{"compound": "ScCu2GaO4", "space_group": "P-3m1", "method": "r²SCAN", "conventional cell volume [Å³]": 94.45, "number of atoms in the cell": 8}
{"compound": "ZnHgS2", "space_group": "P-4m2", "method": "Stillinger-Weber (force field)", "conventional cell volume [Å³]": 89.23, "number of formula units Z": 1}
{"compound": "4H-carborundum", "method": "Vashishta (force field)", "conventional cell volume [Å³]": 82.36, "number of formula units Z": 4, "volume per atom [Å³]": 10.29}
{"compound": "AgGa4", "space_group": "Ccce", "method": "r²SCAN", "conventional cell volume (Z = 4) [Å³]": 369.8, "volume per atom [Å³]": 18.49}
{"compound": "HfZr2Si3N8", "space_group": "P1, no. 1", "method": "PET-OMat-S (machine-learned potential)", "conventional cell volume [Å³]": 167.7, "number of atoms in the cell": 14}
{"compound": "Ge3S2Se", "space_group": "P-3m1, no. 164", "method": "r²SCAN", "conventional cell volume (6 atoms) [Å³]": 122.8}
{"compound": "Ta2ZnC", "space_group": "R-3m, no. 166", "method": "PET-OMAD-S (machine-learned potential)", "conventional cell volume (hexagonal axes, Z = 3) [Å³]": 166.8}
{"compound": "ZnBeSi2O6", "space_group": "C222, no. 21", "method": "r²SCAN", "conventional cell volume [Å³]": 246.2, "number of formula units Z": 2}